CaPd2Sn intermetallic (R-3m); r²SCAN; E_form -0.7 eV atom⁻¹
Cs2S7Sb4 (P21/c); r2SCAN+rVV10; E_form -0.7 eV atom⁻¹